{"compound": "Na3Sr2F7", "space_group": "I4/mmm", "method": "r²SCAN", "cell volume [Å³]": 471.4, "number of atoms in the cell": 24}
{"compound": "Ca1 Cl1 N1 Sr1", "space_group": "P21/m, #11", "method": "r2SCAN+rVV10", "unit cell volume [Å³]": 165.4, "number of atoms in the cell": 8}
{"compound": "niobium vanadium nitride (NbVN2)", "space_group": "P3m1, #156", "method": "GGA-PBEsol", "cell volume V [Å³]": 46.43, "number of formula units Z": 1}
{"compound": "HoOs2Ge2", "space_group": "I4/mmm", "method": "MACE-MPA-0 (machine-learned potential)", "conventional cell volume [Å³]": 180.3, "number of formula units Z": 2, "volume per atom [Å³]": 18.03}
{"compound": "W-Pd-Ga compound WPd6Ga", "space_group": "P4/mmm, #123", "method": "r²SCAN", "unit-cell volume [Å³]": 118.6, "number of formula units Z": 1}
{"compound": "Ca2N (dicalcium nitride)", "space_group": "R-3m, #166", "method": "r²SCAN", "cell volume V (hexagonal axes) [Å³]": 215.7, "number of atoms in the cell": 9}
{"compound": "Ta-V compound TaV3", "space_group": "Fm-3m, #225", "method": "LDA", "unit-cell volume (Z = 4) [Å³]": 219.5, "volume per atom [Å³]": 13.72}
{"compound": "La1 O1 S2 Sc1", "space_group": "P4/nmm, #129", "method": "r²SCAN", "unit cell volume [Å³]": 203.7, "number of atoms in the cell": 10, "volume per atom [Å³]": 20.37}
{"compound": "Ca2 S3 Se1 Zn2", "space_group": "P3m1, #156", "method": "PET-MAD-S 1.6 (machine-learned potential)", "unit cell volume [Å³]": 208.2, "number of formula units Z": 1, "volume per atom [Å³]": 26.02}
{"compound": "Ti2CuPtAl4", "space_group": "P4/mmm", "method": "GGA-PBEsol", "unit cell volume [Å³]": 117.7, "number of formula units Z": 1}
{"compound": "Zn-Ti compound ZnTi", "space_group": "P-6m2, #187", "method": "MACE-MPA-0 (machine-learned potential)", "unit cell volume [Å³]": 97.72, "number of formula units Z": 3}
{"compound": "Au-Ga-Al compound Au3GaAl8", "space_group": "Pm-3m, #221", "method": "r²SCAN", "unit-cell volume [Å³]": 216.7, "number of atoms in the cell": 12}
{"compound": "MnSc2Hf2N5", "space_group": "C2/m", "method": "r²SCAN", "conventional cell volume [Å³]": 227.6, "number of atoms in the cell": 20, "volume per atom [Å³]": 11.38}
{"compound": "YSi2 (yttrium disilicide)", "space_group": "I4/mmm, #139", "method": "GGA-PBE", "conventional cell volume (6 atoms) [Å³]": 130.4}
{"compound": "δ-yttrium sulfide", "space_group": "P21/m, #11", "method": "BEEF-vdW", "volume of the unit cell [Å³]": 727.2, "number of formula units Z": 6, "volume per atom [Å³]": 24.24}
{"compound": "Ho2O3", "space_group": "C2/m", "method": "r2SCAN+rVV10", "cell volume (Z = 6) [Å³]": 400.2}
{"compound": "CdSe2", "space_group": "P-421m", "method": "r2SCAN+rVV10", "unit-cell volume [Å³]": 152.8, "number of formula units Z": 2, "volume per atom [Å³]": 25.46}
{"compound": "silver manganese chloride (AgMnCl3)", "space_group": "Cmc21, #36", "method": "r2SCAN+rVV10", "unit cell volume [Å³]": 458.4, "number of atoms in the cell": 20}
{"compound": "WCrN", "space_group": "P4/nmm", "method": "r²SCAN", "unit-cell volume [Å³]": 63.63, "number of formula units Z": 2}
{"compound": "radium iron plutonium oxide (Ra2FePuO6)", "space_group": "Fm-3m, #225", "method": "r2SCAN+U", "unit cell volume [Å³]": 600.4, "number of atoms in the cell": 40}
{"compound": "sodium gold phosphide (Na2AuP)", "space_group": "P63/mmc, #194", "method": "HSE", "unit cell volume [Å³]": 159.4, "number of formula units Z": 2}
{"compound": "uranium thallium selenide (U2TlSe6)", "space_group": "Immm, #71", "method": "r²SCAN", "unit cell volume (Z = 2) [Å³]": 500.3}
{"compound": "bismuth niobium oxide (BiNbO5)", "space_group": "P-1, #2", "method": "r2SCAN+rVV10", "volume of the conventional unit cell [Å³]": 966.0, "number of atoms in the cell": 70}
{"compound": "SrAl2O4 (strontium aluminate)", "space_group": "C2, #5", "method": "r²SCAN", "unit cell volume [Å³]": 385.9, "number of formula units Z": 4, "volume per atom [Å³]": 13.78}
{"compound": "silver molybdenum oxide (AgMoO3)", "space_group": "Pm-3m, #221", "method": "GGA-PBEsol", "unit cell volume [Å³]": 58.09, "number of formula units Z": 1, "volume per atom [Å³]": 11.62}
{"compound": "FeRuPt4", "space_group": "Cmmm", "method": "GGA-PBEsol", "volume of the conventional unit cell [Å³]": 170.7, "number of atoms in the cell": 12}
{"compound": "Li2ZrF6 (lithium hexafluorozirconate)", "space_group": "P-31m, #162", "method": "r2SCAN+D3", "volume of the conventional unit cell [Å³]": 97.11, "number of atoms in the cell": 9, "volume per atom [Å³]": 10.79}
{"compound": "Ir-Au compound IrAu3", "space_group": "Pm-3m, #221", "method": "GGA-PBEsol", "unit cell volume (4 atoms) [Å³]": 65.68, "volume per atom [Å³]": 16.42}
{"compound": "tantalum tungsten carbide (Ta5WC4)", "space_group": "P63/mmc, #194", "method": "r²SCAN", "volume of the conventional unit cell [Å³]": 250.2, "number of formula units Z": 2}
{"compound": "Cs1 Ga1 In1 O4 Rb1", "space_group": "I-4, #82", "method": "GGA-PBEsol", "unit cell volume [Å³]": 293.9, "number of formula units Z": 2}
{"compound": "Cs-Ir-Al compound CsIr2Al9", "space_group": "P6/mmm, #191", "method": "r²SCAN", "volume of the conventional unit cell (Z = 1) [Å³]": 237.6}
{"compound": "molybdenum tungsten vanadium oxide (MoWV2O8)", "space_group": "P1, #1", "method": "r²SCAN", "unit cell volume [Å³]": 124.7, "number of formula units Z": 1}